DFT results

Task: estimate the r²SCAN result for LuY7O12 (I212121) (at 600 K).
Answer: grain-interior phonon thermal conductivity parallel to a at 100 nm grain size 3.4 W m⁻¹ K⁻¹, κ_L along b in a single 100 nm grain 3.4 W m⁻¹ K⁻¹ and phonon thermal conductivity in the c direction inside one 100 nm grain 3.3 W m⁻¹ K⁻¹

Q: What does r²SCAN give for Ni3CoGe4 (Pm)?
A: The optical absorption per unit volume of a small spherical particle in water between 400 and 700 nm is 12 μm²/μm³ and the optical absorption per unit volume of a small spherical particle in water between 700 and 1350 nm is 4.2 μm²/μm³.

Q: What does PBEsol+DMFT give for CuAg2NiO4 (P2/m)?
A: The maximum dynamically screened moment of a d shell in the paramagnetic state is 1.765 μB and the highest instantaneous on-site magnetic moment of the d electrons is 1.828 μB.

Task: estimate the r²SCAN result for Ti4CoZn (P4/mmm).
Answer: unscreened Drude plasma frequency ħω_p 3.19 eV, smallest principal value of unscreened ħω_p 1.65 eV, ħω of the lowest plasmon 16.20 eV, solar energy absorption of an opaque layer 42 %, T_vis of a 10 nm film 18 % and width of the energy range where the principal components of Re ε differ in sign 0.00 eV

Q: What does isotropic Eliashberg theory in r2SCAN give for Rh5B2 (C2/c)?
A: The T_c (iso. Eliashberg, r2SCAN) is 2.7 K.

Q: What does PBEsol give for In2MnS2Se2 (C2) (spin spiral, turn angle 120°)?
A: The largest atomic spin magnetic moment is 4.136 μB and the E − E(FM start) is -14.33 meV per Mn atom.

Q: What does r²SCAN give for Sm3CuSiS7 (P63)?
A: The Sm 5d PDOS per atom integrated over occupied states is 1.8, the Cu 3d PDOS per atom integrated over occupied states is 9.7, the occupied Cu 3d band center relative to the valence band maximum is -1.70 eV, the Si 3p PDOS per atom integrated over occupied states is 2.2, the S 3p PDOS per atom integrated over occupied states is 4.7 and the occupied S 3p band center relative to the valence band maximum is -2.68 eV.

Q: What does r2SCAN+rVV10 give for CaPO3F·2H2O (P-1)?
A: The effective mass of electrons at an angle of 20° to [1−11] is 0.51 m_0, the effective mass of electrons at an angle of 20° to [111] is 0.54 m_0 and the effective mass of electrons at an angle of 17° to [10−1] is 0.56 m_0.

Q: What does r²SCAN give for ordered Hf0.5Zr2.5N4 (R-3m)?
A: The average volume per atom is 14 Å³ per atom.

Q: What does r2SCAN shifted to the HSE06 gap give for CeLaSe2F2 (P4mm)?
A: The calculated energy difference ΔE (absorption onset minus band gap) is 0.19 eV, the photon energy at which the direct absorption coefficient reaches 10 μm⁻¹ is 3.79 eV, the direct absorption coefficient at 589 nm is 1.1 per μm and the ideal solar cell efficiency η (thickness L = 0.5 μm, direct absorption) is 15.5 %.

Task: estimate the r2SCAN with HSE06 band edges result for Li_{Ca} in orthorhombic CaGeO3 perovskite.
Answer: emission bandwidth at 300 K for electron capture by a center of charge 0 0.65 eV

Task: estimate the r2SCAN with spin–orbit coupling result for SiTe (Cmc2_1) (remark: The undoped crystal's own electrons and holes change the coefficient by 10 μV/K or more up to 10¹⁸ per cm³ at 600 K and up to 10¹⁹ at 900 K, and the second set's often at heavier doping and lower temperature too. Those values, of which some even have their sign reversed, hang on the gap, and on giving electrons and holes the same relaxation time. r2SCAN usually makes a gap too narrow. HSE06 gives these bands a gap of 0.91 eV).
Answer: σ_a/τ (undoped, 300 K) 1.4e-05 ×10¹⁸ per Ω m s, σ_a/τ (undoped, 600 K) 0.017 ×10¹⁸ per Ω m s, σ_a/τ (undoped, 900 K) 0.22 ×10¹⁸ per Ω m s, σ_b/τ (undoped, 300 K) 1.8e-05 ×10¹⁸ per Ω m s, σ_b/τ (undoped, 600 K) 0.018 ×10¹⁸ per Ω m s and σ_b/τ (undoped, 900 K) 0.22 ×10¹⁸ per Ω m s

Task: estimate the r2SCAN+rVV10 result for PaLiRbCl6 (P-31c).
Answer: convex hull distance ΔE_hull 22 meV atom⁻¹, crystal binding energy relative to isolated atoms 4.18 eV atom⁻¹, crystallographic density D_x 3.16 g/cm^3 and ΔH_f (incl. SOC) -2.270 eV atom⁻¹

Task: estimate the r2SCAN shifted to the HSE06 gap result for orthorhombic Mo2ZrO8.
Answer: n(0) 1.92, electronic part of the relative permittivity (ε_el) 3.67, refractive index at 589 nm 1.97, birefringence Δn at long wavelengths 0.018, birefringence at 589 nm 0.018 and Abbe number 24

Q: What does r²SCAN give for Rh3S8 (P2_1/c)?
A: The ħω_p is 1.63 eV, the root-mean-square Fermi velocity is 2.29 ×10⁵ m/s, the λ × ρ_0 is 47.5 ×10⁻¹⁶ Ω m², the min. plasma freq. is 1.33 eV, the plasma frequency along the direction where it is highest is 1.79 eV and the resistivity–mean free path product along the best axis is 42.5 ×10⁻¹⁶ Ω m².

Task: estimate the r²SCAN result for YbPdIn4 (Cmcm).
Answer: average volume per atom 23 Å³ per atom